{"formula": "monoclinic Ca3Mn3(AsO4)4", "sg": "P21/c", "xc": "HSE06 hybrid DFT", "calculated Eg (direct) [eV]": 3.85}
{"formula": "cubic Rb2SiH6", "sg": "Fm-3m", "xc": "HSE06 hybrid DFT", "B0 [GPa]": 18}
{"formula": "tetragonal VCo2Ga3", "sg": "P4/mmm", "xc": "r2SCAN meta-GGA", "average Bader volume of V [Å3]": 12.4, "average Bader volume of Co [Å3]": 11.9, "average Bader volume of Ga [Å3]": 13.2}
{"formula": "amorphous Hf79Ti12Zr9 oxide", "xc": "r²SCAN+rVV10", "remark": "a learned potential made the glass; this method failed its lab check; its conductivities tend to be low", "AF thermal conductivity at 600 K [W/m·K]": 1.08}
{"formula": "tetragonal Ca2Pd5Zn2Sb", "sg": "P4/mbm", "case": "121Sb Mössbauer resonance", "xc": "r2SCAN meta-GGA", "Sb isomer shift δ (vs. InSb) [mm/s]": 0.62, "quadrupole coupling eQV_zz at the Sb site [mm/s]": -4.05, "Vzz(Sb) [×10²¹ V/m²]": 9.25, "antimony electric field gradient (EFG) asymmetry parameter": 0.00}
{"formula": "Fm-3m Pt(110) on Pm-3m SrTiO3(110), fit 2", "xc": "r²SCAN+rVV10", "remark": "this method failed a lab check: work of separation", "work of separation [J m⁻²]": 1.67}
{"formula": "hafnium disulfide (0001) (P-3m1) on bismuth selenide (0001) (R-3m)", "xc": "r²SCAN+rVV10", "work of separation [J m⁻²]": 0.239, "minimum atom–atom distance between film and substrate [Å]": 3.46, "interface dipole potential step ΔV [eV]": 0.0692}
{"formula": "Tl6TeO12", "sg": "R-3", "xc": "r²SCAN with spin–orbit coupling", "remark": "The undoped crystal's own electrons and holes change the coefficient by 10 μV/K or more up to 10²⁰ per cm³ at 300 K, up to 10²¹ at 600 K and up to 10²¹ at 900 K, and the second set's often at heavier doping and lower temperature too. Those values, of which some even have their sign reversed, hang on the gap, and on giving electrons and holes the same relaxation time. r2SCAN usually makes a gap too narrow. HSE06 gives these bands a gap of 0.81 eV; The holes are so heavy that they may hop rather than move in bands, which the calculation assumes", "intrinsic thermopower at 300 K [μV K⁻¹]": -126, "intrinsic thermopower at 600 K [μV K⁻¹]": -100, "intrinsic thermopower at 900 K [μV K⁻¹]": -93}
{"formula": "trigonal Pd3WSSe4", "sg": "P3m1", "xc": "r²SCAN+rVV10", "volume [Å3/atom]": 20.1}
{"formula": "BaAgAu", "sg": "P-6m2", "xc": "r2SCAN meta-GGA", "reflectivity at 450 nm [%]": 52, "reflectivity at 550 nm [%]": 56, "reflectivity at 633 nm [%]": 56, "reflectivity at 650 nm [%]": 56}
{"formula": "tetragonal Np2Se5", "sg": "P42/nmc", "xc": "r2SCAN meta-GGA", "magnetization [T]": 0.49, "spin polarization at the Fermi level [%]": 84}
{"formula": "orthorhombic Zr5Mn", "sg": "Cmmm", "xc": "r2SCAN meta-GGA", "average Bader charge of Zr [e]": 0.35, "average Bader charge of Mn [e]": -1.74}
{"formula": "β-Ti3Au", "sg": "Pm-3n", "xc": "BEEF-vdW", "magnetization M [μB/atom]": 0.00}
{"formula": "trigonal InAl2PAs2", "sg": "P3m1", "xc": "PET-MAD-S 1.6 (machine-learned potential)", "Tr(κL)/3 at 300 K [W/m·K]": 22.15, "basal-plane (⊥ c) lattice thermal conductivity at T = 300 K [W/m·K]": 26.20, "lattice thermal conductivity κL along c at 300 K [W/m·K]": 14.04, "lattice thermal conductivity (κxx + κyy + κzz)/3 at 300 K with one isotope per element [W/m·K]": 22.17}
{"formula": "MoNi4 on InGaAs2(110)", "xc": "r²SCAN with HSE06 band edges", "remark": "this method failed its lab check", "ΦBn [eV]": -0.08, "ΦBp [eV]": 0.60}
{"formula": "tetragonal Ba2SrSn2O7", "sg": "I4/mmm", "xc": "r²SCAN with spin–orbit coupling", "SOC-induced valence-band spin splitting [meV]": 0.00, "valence-band spin-splitting strength αv [eV Å]": 0.00, "spin splitting of the conduction band [meV]": 0.00, "CB spin-splitting coefficient α [eV Å]": 0.00}